compound & symmetry & system & method & remark & result & experiment \\
\hline
Ag3RbCs2 & P-3m1, No. 164 & - & r2SCAN & - & density 3.58 g/cm3; energy relative to competing phases 184 meV/atom; cohesive energy (E_coh) 1.60 eV per atom & - \\
InS & I4/mmm, No. 139 & - & HSE06 & - & theoretical lowest direct bandgap 1.66 eV & InS (β, orthorhombic): smallest direct gap 2.58 eV \\
GaRh2Fe7 & P4/mmm, No. 123 & - & r2SCAN & - & density 8.91 g/cm3; energy relative to competing phases -4 meV/atom; cohesive energy (E_coh) 4.86 eV per atom; density of states at the Fermi level 0.45 per eV per atom & - \\
hcp Cd & P63/mmc & - & PBE & doubtful & density of states N(E) averaged over approximately E_F ± 0.2 eV 0.266 states/eV per atom & - \\
CaNbO4H & P21, No. 4 & - & PBEsol & - & formation enthalpy -2.57 eV per atom & - \\
TiAgCuRu & P4mm & - & PBEsol & - & lowest optical-branch frequency at the BZ center (negative for an imaginary mode) 117.9 1/cm & - \\
WAgF8 & P21, No. 4 & - & r2SCAN+U & - & density 5.22 g/cm3; energy relative to competing phases 65 meV/atom & - \\
Sn3AgSbTe5 & R3m, No. 160 & - & r2SCAN+rVV10 & - & density 6.71 g/cm3; energy relative to competing phases 17 meV/atom; cohesive energy (E_coh) 3.09 eV per atom & - \\
layered perovskite MnK2F4 & - & - & r2SCAN & - & density 3.03 g/cm3; energy relative to competing phases 0 meV/atom; cohesive energy (E_coh) 4.19 eV per atom & density 3 g/cm³ (K2NiF4 type, pycnometry) \\
rhombohedral MoB2 & - & - & linear response in r2SCAN & - & dimensionless e-ph coupling constant 0.40 & - \\
TiMoGe2 & P4mm & - & PET-MAD-S 1.6 (machine-learned potential) & without LO-TO splitting & ω_max(Γ) 341 1/cm & - \\
ordered AlAs0.875Sb0.125 & Pm, No. 6 & +2.4% uniaxial strain along [010], other dimensions held & HSEsol & - & theoretical minimum vertical band gap 1.868 eV & - \\